Computed values

Formula  Space group  Method  Net magnetic moment [μB per formula unit]
Rh2SrP2  I4/mmm  DFT-PBE  0.00
AlSbO3  R-3  optB86b-vdW  0.00